Computed values

Cu₃Ni in P6̄m2 was studied in PBEsol+SOC, where its magnetic moment equals 0.00 μB/formula unit.